Calculated properties

Calculations on Ta4RhC2 (Cmcm) with r²SCAN yield a colour CIELAB (L*) of 78, a colour CIELAB (a*) of 1, a colour CIELAB (b*) of 5 and a colour CIELAB (C*) of 5.
With r²SCAN, we obtain for Sc4Ru2ZnGa (R-3m) a colour CIELAB (L*) of 73, a colour CIELAB (a*) of -6, a colour CIELAB (b*) of -2 and a colour CIELAB (C*) of 6.
With r²SCAN, we obtain for ScOsGe (P-62m) a colour CIELAB (L*) of 76, a colour CIELAB (a*) of 4, a colour CIELAB (b*) of 2 and a colour CIELAB (C*) of 4.
Calculations on LiRuGa2 (Fm-3m) with r²SCAN yield a colour CIELAB (L*) of 82, a colour CIELAB (a*) of 0.00, a colour CIELAB (b*) of 2 and a colour CIELAB (C*) of 2.
Calculations on NbV3C2P2 (P3m1) with r²SCAN yield a colour CIELAB (L*) of 77, a colour CIELAB (a*) of 0.00, a colour CIELAB (b*) of 4 and a colour CIELAB (C*) of 4.
Calculations on Sc3AlSi2 (Immm) with r²SCAN yield a colour CIELAB (L*) of 72, a colour CIELAB (a*) of 5, a colour CIELAB (b*) of 0.00 and a colour CIELAB (C*) of 5.
With r²SCAN, we obtain for Mg4ScNb3N8 (R-3m) a colour CIELAB (L*) of 54, a colour CIELAB (a*) of -3, a colour CIELAB (b*) of -18 and a colour CIELAB (C*) of 18.
With r²SCAN, we obtain for Y2ScAu3 (P4/mmm) a colour CIELAB (L*) of 67, a colour CIELAB (a*) of 10, a colour CIELAB (b*) of 10 and a colour CIELAB (C*) of 14.
Calculations on Y4MgRu3 (P4/mmm) with r²SCAN yield a colour CIELAB (L*) of 75, a colour CIELAB (a*) of 2, a colour CIELAB (b*) of 8 and a colour CIELAB (C*) of 8.
Calculations on Sr2InAs2 (Cmc21) with r²SCAN+rVV10 yield a colour CIELAB (L*) of 63, a colour CIELAB (a*) of 0.00, a colour CIELAB (b*) of -6 and a colour CIELAB (C*) of 6.
Calculations on Mg5IrAg (P4/mmm) with r²SCAN yield a colour CIELAB (L*) of 84, a colour CIELAB (a*) of 4, a colour CIELAB (b*) of 6 and a colour CIELAB (C*) of 7.
With r²SCAN, we obtain for Ca2Pd3ZnAs4 (P-4m2) a colour CIELAB (L*) of 67, a colour CIELAB (a*) of 5, a colour CIELAB (b*) of 3 and a colour CIELAB (C*) of 6.
Calculations on Ba2Zn3Al4Si (P-4m2) with r²SCAN yield a colour CIELAB (L*) of 79, a colour CIELAB (a*) of 1, a colour CIELAB (b*) of -2 and a colour CIELAB (C*) of 2.
With r²SCAN, we obtain for fluorite-type lanthanum dihydride (Fm-3m) a colour CIELAB (L*) of 67, a colour CIELAB (a*) of -4, a colour CIELAB (b*) of 48 and a colour CIELAB (C*) of 48.
Calculations on Zr4IrAl (I422) with r²SCAN yield a colour CIELAB (L*) of 80, a colour CIELAB (a*) of 0.00, a colour CIELAB (b*) of 2 and a colour CIELAB (C*) of 2.
With r²SCAN, we obtain for Ta5Ru6Pd (Immm) a colour CIELAB (L*) of 80, a colour CIELAB (a*) of -1, a colour CIELAB (b*) of 0.00 and a colour CIELAB (C*) of 1.
With r²SCAN, we obtain for Ca2IrPd3Sb4 (P-4m2) a colour CIELAB (L*) of 72, a colour CIELAB (a*) of 12, a colour CIELAB (b*) of 11 and a colour CIELAB (C*) of 16.
Calculations on Zr2IrGe2 (C2/m) with r²SCAN yield a colour CIELAB (L*) of 76, a colour CIELAB (a*) of -1, a colour CIELAB (b*) of 2 and a colour CIELAB (C*) of 2.
With r²SCAN, we obtain for Mg6Au10Zn (P-31m) a colour CIELAB (L*) of 91, a colour CIELAB (a*) of 1, a colour CIELAB (b*) of 3 and a colour CIELAB (C*) of 4.
Calculations on BaAuTe2 (I-42d) with r²SCAN+rVV10 yield a colour CIELAB (L*) of 62, a colour CIELAB (a*) of -3, a colour CIELAB (b*) of 1 and a colour CIELAB (C*) of 3.
With r²SCAN, we obtain for MgAg6 (R-3m) a colour CIELAB (L*) of 98, a colour CIELAB (a*) of -1, a colour CIELAB (b*) of 3 and a colour CIELAB (C*) of 3.